{"compound": "Fr2InCmCl6", "space_group": "Fm-3m", "system": "compare: mixture", "method": "DFT (PBEsol)", "DFT energy gap at the PBEsol level [eV]": 1.58}
{"compound": "Ba9Ge3N10", "space_group": "P63/m", "system": "compare: mixture", "method": "DFT (PBEsol)", "DFT energy gap at the PBEsol level [eV]": 0.19}